DFT results

Calculations on NaV2O4 (space group C2/c) (start: r²SCAN+U) with G0W0@r2SCAN+U yield a spin splitting of the conduction band minimum from G0W0 on top of r2SCAN+U of 0.52 eV and a spin splitting ΔE$_{VBM}$ (G₀W₀/r²SCAN+U) of 2.95 eV.